Simulation summary

Ag2SnTe2 (space group No. 15)
functional: r2SCAN+rVV10
effective electron mass along a*: 0.12 m_0
electron mass parallel to the b-axis: 0.34 m_0
conduction-band effective mass along c: 0.45 m_0

Fr2LiAlAs2 (space group Ibam)
functional: r2SCAN+rVV10
conduction-band effective mass along c: 0.16 m_0
conduction-band effective mass along a: 0.17 m_0
electron mass parallel to the b-axis: 0.21 m_0

CsF6IrK (space group No. 149)
functional: r2SCAN meta-GGA
in-plane electron effective mass m*_ab: 46 m_0
conduction-band effective mass along c: 27 m_0

Ga4Se7Sn (space group No. 7)
functional: r2SCAN+rVV10
conduction-band effective mass along a: 0.20 m_0
electron mass parallel to the b-axis: 0.26 m_0
electron effective mass perpendicular to the ab plane: 1.7 m_0

C7H2BrCl2N (space group P21/c)
functional: r2SCAN+rVV10
electron effective mass at 12° from the normal to the ab plane: 3.9 m_0
effective mass m_n* for electrons 12° away from the a axis: 9.8 m_0
electron mass parallel to the b-axis: 37 m_0

C2H12N2O7P2 (space group No. 2)
functional: r2SCAN+rVV10
electron effective mass at 17° from the normal to the ab plane: 0.64 m_0
effective mass m_n* for electrons 11° away from the a axis: 0.81 m_0
effective electron mass at 17° to the b* axis: 0.87 m_0

Li2TlReCl8 (space group P-1)
functional: r2SCAN+rVV10
effective mass of electrons at an angle of 2° to the crystallographic c axis: 0.52 m_0
effective electron mass at 18° to the [1−10] direction: 7.2 m_0

AsCl3Sr2Yb (space group No. 123)
functional: r2SCAN+rVV10
in-plane electron effective mass m*_ab: 0.55 m_0
conduction-band effective mass along c: 0.30 m_0

Ag2Cl8SrZr (space group No. 2)
functional: r2SCAN+rVV10
effective mass of electrons at an angle of 10° to the crystallographic c axis: 1.5 m_0
electron effective mass at 11° from the b axis: 2.7 m_0
m_n* at 2° to the bc-plane normal: 14 m_0

LiH4IO6·H2O (space group No. 2)
functional: r2SCAN+rVV10
effective electron mass at 19° to the b* axis: 0.71 m_0
effective electron mass at 14° to the [10−1] direction: 0.85 m_0
effective electron mass at 26° to the [1−10] direction: 0.99 m_0

K3Sb2ScSe6 (space group No. 12)
functional: r2SCAN+rVV10
conduction-band effective mass along a: 0.34 m_0
electron mass parallel to the b-axis: 0.35 m_0
electron effective mass perpendicular to the ab plane: 13 m_0

Na4ScIn3S8 (space group R-3m)
functional: r2SCAN meta-GGA
in-plane electron effective mass m*_ab: 0.38 m_0
conduction-band effective mass along c: 1.3 m_0